DFT results

Q: What does r2SCAN give for La2Ir3CuSn4 (P-4m2)?
A: The reflectivity (450 nm) is 42 %, the reflectivity (550 nm) is 46 %, the reflectivity (633 nm) is 51 % and the reflectivity (650 nm) is 52 %.